| crystal | symmetry | system | functional | result |
|---|---|---|---|---|
| Ga2Se6Zn3 | #146 | temp. 600 K | DFT (r2SCAN) | frequency ω at which the normalized cumulative κL reaches 50% 33 cm^-1; frequency ω at which the normalized cumulative κL reaches 90% 59 cm^-1 |
| Al3Ge2O14SbSr3 | #150 | temp. 300 K | DFT (r2SCAN) | frequency ω at which the normalized cumulative κL reaches 50% 61 cm^-1; frequency ω at which the normalized cumulative κL reaches 90% 290 cm^-1 |
| KReO4 (potassium perrhenate) | #88 | temp. 300 K | DFT (r2SCAN) | frequency ω at which the normalized cumulative κL reaches 50% 32 cm^-1 |
| Mg4O5V | #87 | temp. 300 K | r²SCAN+U | frequency ω at which the normalized cumulative κL reaches 50% 134 cm^-1; frequency ω at which the normalized cumulative κL reaches 90% 322 cm^-1 |